formula  method  remark  result
Ca3PN(110) [Pm-3m]/AlInP2(112) [P-4m2] [zincblende (110)]  r²SCAN+rVV10  -  work of separation W_sep 0.857 J/m2; shortest nearest-neighbour distance across the interface 2.68 angstrom
SrBi2Ta2O9(100) [Cmc21]/As2Te3(001) [C2/m]  r²SCAN+rVV10  -  work of separation W_sep 0.384 J/m2; shortest nearest-neighbour distance across the interface 1.85 angstrom; interface dipole Δ 0.241 eV
F-43m BP(111)B on P63/mmc MoSe2(0001)  r²SCAN+rVV10  -  work of separation W_sep 0.451 J/m2; shortest nearest-neighbour distance across the interface 3.39 angstrom; interface dipole Δ 0.502 eV
NbN(100) [Fm-3m]/HfS2(0001) [P-3m1]  r²SCAN+rVV10  this method failed a lab check: work of separation  work of separation W_sep 1.16 J/m2
Si3N4(10-10) [P31c]/RuGa2(111) [Fddd]  r²SCAN+rVV10  -  work of separation W_sep 2.21 J/m2; shortest nearest-neighbour distance across the interface 1.89 angstrom; interface dipole Δ -0.06 eV
CoPt(100) [P4/mmm]/InGaSb2(100) [P-4m2] [zincblende (110)]  r²SCAN+rVV10  this method failed a lab check: work of separation  work of separation W_sep 2.87 J/m2
YSi2(001) [I41/amd]/W(100) [Im-3m]  r²SCAN+rVV10  -  work of separation W_sep 4.74 J/m2; shortest nearest-neighbour distance across the interface 2.46 angstrom; Φ(YSi2) − Φ(W) 0.0669 eV
Bi(0001) bonded to Ti2N(111) (anti-rutile structure)  r²SCAN+rVV10  -  work of separation W_sep 1.28 J/m2; wetting angle 0 °; interface spacing 2.24 angstrom
Cu(111) [Fm-3m]/Ti6O(0001) [P-31c]  r²SCAN+rVV10  -  work of separation W_sep 4.10 J/m2; shortest nearest-neighbour distance across the interface 2.46 angstrom; Φ(Cu) − Φ(Ti6O) 0.24 eV
LuMg(110) [Pm-3m]/MoO2(10-1) [P21/c]  r²SCAN+rVV10  -  work of separation W_sep 3.34 J/m2; shortest nearest-neighbour distance across the interface 1.96 angstrom; Φ(LuMg) − Φ(MoO2) -0.909 eV
SiC(110) [F-43m]/BaMg2Sb2(0001) [P-3m1]  r²SCAN+rVV10  -  work of separation W_sep 1.58 J/m2; shortest nearest-neighbour distance across the interface 2.14 angstrom; interface dipole Δ 1.46 eV
GaP(111)B [F-43m]/TeO2(110) [P41212]  r²SCAN+rVV10  -  work of separation W_sep 1.20 J/m2; shortest nearest-neighbour distance across the interface 1.83 angstrom; interface dipole Δ 0.784 eV